Simulation summary

compound, space group, case, method, remark, result
Ti6Ir7Al16, Fm-3m, "(110) surface, ending in TiAl2 (out of Ti2Al2) over 2 Al and, on the other side, ending in Ti (out of Ti2Al2) over Ti2Ir3Al8, Ti2Al2 and 2 Al", r2SCAN, -, average surface energy of the two slab faces 1.92 J/m2; mean tensile surface stress τ (in-plane average) 2.2 N/m
"interface of GaAs₀.₆₂₅Sb₀.₃₇₅ with Hg₀.₃₁₂₅Mg₀.₆₈₇₅S, pseudomorphic on GaAs₀.₆₂₅Sb₀.₃₇₅(110)", -, -, HSE06 + spin-orbit coupling, this method failed a lab check: barrier for electrons, conduction band step from GaAs₀.₆₂₅Sb₀.₃₇₅ to Hg₀.₃₁₂₅Mg₀.₆₈₇₅S -0.224 eV
NbSe₄, No. 124, "(100)-oriented surface, thickness t = 17.6 Å", HSE06, -, N(E) within ~0.2 eV of E_F 0.181 states/eV per atom
elpasolite Cl₆Cs₂HoNa, -, -, r2SCAN+rVV10, 4f levels left out, formation energy relative to the convex hull 0.0 meV atom⁻¹; crystal density 3.71 g cm⁻³
SrCaBr4, P2/m, -, r2SCAN+rVV10, -, formation energy relative to the convex hull 35 meV atom⁻¹; energy of cohesion 4.01 eV/atom; crystal density 3.62 g cm⁻³
C₄H₁₄Li₂O₁₂P₄, No. 15, n-type carriers, HSE06 + spin-orbit coupling, -, thermoelectric power (TEP) at 300 K with doping of 1e+18 per cubic centimetre -451 μV K⁻¹; thermoelectric power (TEP) at 300 K with doping of 1e+19 per cubic centimetre -257 μV K⁻¹; thermoelectric power (TEP) at 300 K with doping of 1e+20 per cubic centimetre -95 μV K⁻¹; thermoelectric power (TEP) at 300 K with doping of 1e+21 per cubic centimetre -21 μV K⁻¹
MoTa₃, No. 129, "(101)-oriented surface, thickness t = 9.4 Å", HSE12s, -, electron work function 3.67 eV
Ag₂RuY₃, No. 123, -, r2SCAN, -, density of states at the Fermi level 0.62 per eV per atom
LuAgOTe, P4/nmm, -, HSE06, -, calculated energy gap 1.79 eV
Ta5NiRu6, Immm, -, r2SCAN, -, unscreened intraband plasma energy 2.67 eV; unscreened plasma energy (minimum over polarisation directions) 2.20 eV; lowest volume plasmon energy E_p 16.78 eV; solar-weighted absorptance of an optically thick sample 43 %; luminous transmittance of a 10 nm thick film 14 %; hyperbolic bandwidth 0.00 eV
PdPt4Ag4, I4/mmm, -, r2SCAN, -, color coordinate L* 82; a* coordinate in CIELAB color space 1; b* coordinate in CIELAB colour space 4; chroma in the CIE L*a*b* colour space 4
B11 AgTi, No. 129, -, vdW-DF, doubtful, average Fermi velocity 3.599 10⁵ m/s
AgCl₆CsMo, No. 149, -, HSE06, -, highest Mo on-site moment magnitude within atom-centered spheres 1.41 μ_B
BiTe₄TiY₄, No. 87, -, r2SCAN, -, largest atom-resolved magnetic moment 1.80 μ_B; spontaneous magnetization 0.00 T; modulus of the electron spin polarization P(E_F) 0.00 %; E(lowest non-FM order) − E(FM) -11 meV per magnetic atom
YMg2Au4Zn, R-3m, -, r2SCAN, -, Drude plasma energy ħΩ_p 5.83 eV; √⟨v_F²⟩ 7.92 ×10⁵ m/s; resistivity–mean free path product (ρλ) 12.1 ×10⁻¹⁶ Ω m²; minimum plasma frequency 5.45 eV; largest principal plasma frequency 6.01 eV; resistivity × MFP along the best axis 11.6 ×10⁻¹⁶ Ω m²
"cubic BP(111)B deposited on cubic GaN(111)A, coincidence cell 3", -, -, r2SCAN+rVV10, not checked against measurements, valence band step from GaN to BP 1.57 eV; conduction band step from GaN to BP 0.79 eV